Calculated properties

1. Ag1 Ba1 La1 Se3 (space group #63): r2SCAN+rVV10 and r2SCAN average LO phonon energy 21 meV